Within r2SCAN+rVV10, Tl3Y2PuSe6 (C2/m) is found to have a distance between the nearest yttrium and selenium atoms of 2.87 Å, a distance between the nearest plutonium and selenium atoms of 2.92 Å and a distance between the nearest thallium and selenium atoms of 3.27 Å. Within DFT-r2SCAN, Mg3Co2Si (Fd-3m) is found to have a distance between the nearest cobalt and silicon atoms of 2.41 Å and a distance between the nearest magnesium and cobalt atoms of 2.75 Å. Within DFT-r2SCAN, La₃Si₆N₁₁ (P4bm) is found to have a distance between the nearest silicon and nitrogen atoms of 1.69 Å and a distance between the nearest lanthanum and nitrogen atoms of 2.53 Å. Within r2SCAN+U, ScUF₆ (Fm-3m) is found to have a distance between the nearest scandium and fluorine atoms of 2.02 Å and a distance between the nearest uranium and fluorine atoms of 2.33 Å. Pd2PtGa (P4/mbm) was studied in DFT-r2SCAN, where its distance between the nearest palladium and gallium atoms equals 2.52 Å and its distance between the nearest platinum and gallium atoms equals 2.70 Å. Cs7Cu6F19 (P21/c) was studied in DFT-r2SCAN, where its distance between the nearest copper and fluorine atoms equals 1.87 Å and its distance between the nearest cesium and fluorine atoms equals 2.96 Å. Within r2SCAN+rVV10, CuSbAs₂ (I-42d) is found to have a distance between the nearest copper and arsenic atoms of 2.36 Å and a distance between the nearest antimony and arsenic atoms of 2.65 Å. Within r2SCAN+rVV10, CdAl₄Sb₄S (R3m) is found to have a distance between the nearest aluminum and sulfur atoms of 2.27 Å, a distance between the nearest aluminum and antimony atoms of 2.65 Å and a distance between the nearest cadmium and sulfur atoms of 2.65 Å. Within DFT-r2SCAN, ZnAu2F12 (C2/c) is found to have a distance between the nearest gold and fluorine atoms of 1.88 Å and a distance between the nearest zinc and fluorine atoms of 2.02 Å. CaAg₃Au (I4mm) was studied in DFT-r2SCAN, where its distance between the nearest silver and gold atoms equals 2.69 Å, its shortest Ag–Ag bond length equals 2.79 Å and its distance between the nearest calcium and gold atoms equals 3.08 Å. Within DFT-r2SCAN, Mg3Pd4Ga2 (P-3m1) is found to have a distance between the nearest magnesium and palladium atoms of 2.66 Å and a distance between the nearest palladium and gallium atoms of 2.66 Å. Within DFT-r2SCAN, Cu3Au-type Pt₃Zn is found to have a shortest Pt–Pt bond length of 2.75 Å and a distance between the nearest platinum and zinc atoms of 2.75 Å. Cr₂ZnC (P6₃/mmc) was studied in DFT-r2SCAN, where its distance between the nearest chromium and carbon atoms equals 1.98 Å and its distance between the nearest chromium and zinc atoms equals 2.69 Å. GaSiPS (P3m1) was studied in r2SCAN+rVV10, where its distance between the nearest silicon and phosphorus atoms equals 2.28 Å and its distance between the nearest gallium and sulfur atoms equals 2.32 Å. Ag₂CrCl₆ (P-1) was studied in r2SCAN+U+rVV10, where its distance between the nearest chromium and chlorine atoms equals 2.34 Å and its distance between the nearest silver and chlorine atoms equals 2.56 Å. Mg2ScUN4 (P2/m) was studied in DFT-r2SCAN, where its distance between the nearest uranium and nitrogen atoms equals 2.17 Å, its distance between the nearest scandium and nitrogen atoms equals 2.22 Å and its distance between the nearest magnesium and nitrogen atoms equals 2.27 Å.